Computed values

CuMnSbO4F2 (Pna21) | r2SCAN+U | max. AM spin splitting 0.12 eV | average AM spin splitting 0.018 eV | energy of the lowest non-altermagnetic order relative to the lowest altermagnetic order 0.5 meV per magnetic atom
Y₄SiTe₂Se (P2/m) | r2SCAN+rVV10 | reflectance (λ = 450 nm) 28 % | reflectance (λ = 550 nm) 31 % | reflectance (λ = 633 nm) 32 % | reflectance (λ = 650 nm) 31 %
calcium fluoride (P6̄2m) | r2SCAN | m*_DOS (electrons) 0.81 m0 | effective conduction band density of states (300 K) 1.8e+19 per cm³ | energy separation to the next conduction band 1.42 eV | effective mass of holes 7.4 m0 | hole density-of-states effective mass 33 m0 | N_V (300 K) 4.8e+21 per cm³
Ba2Cu2PuS5 (C2/m) | r2SCAN | m*_DOS (electrons) 15 m0 | effective conduction band density of states (300 K) 1.4e+21 per cm³ | gap to the next-higher conduction band in the same spin channel 0.00 eV | effective mass of holes 1.5 m0 | hole density-of-states effective mass 1.9 m0 | N_V (300 K) 6.6e+19 per cm³
SrLuAuSe₃ (P2₁/m) | r2SCAN+rVV10 | hull distance 52 meV/atom | cohesive energy (E_coh) 4.73 eV/atom | D_calc 7.78 g/cc | formation energy with SOC -1.647 eV/atom
delafossite silver chromite | r2SCAN+U | centroid of the Ag-projected phonon DOS 125 cm-1 | centroid of the Cr-projected phonon DOS 325 cm-1 | centroid of the O-projected phonon DOS 487 cm-1
KNiRuBr6 (P312) | r2SCAN+U+rVV10 | energy offset ΔE to the next same-spin valence band 0.02 eV
TaVO₅ (P2₁/c) | r2SCAN | effective mass of holes in the b direction 1.4 m0 | m_h* (3° from c) 5.1 m0 | hole effective mass at 3° from the normal to the bc plane 19 m0
bismuth indate (R3c), (112̄0) slab | r2SCAN | surface energy σ 1.1 J/m2
YNiZnGa2 (I-4m2) | r2SCAN | reflectance (λ = 450 nm) 45 % | reflectance (λ = 550 nm) 39 % | reflectance (λ = 633 nm) 45 % | reflectance (λ = 650 nm) 47 %
Y₄CoBi (P2₁/c) | r2SCAN | total spin mag. moment incl. SO coupling 1.86 μB per formula unit
Sc₂AuGa (P4/mmm) | r2SCAN | mean ε2 over 800–2500 nm (interband only, no Drude term) 19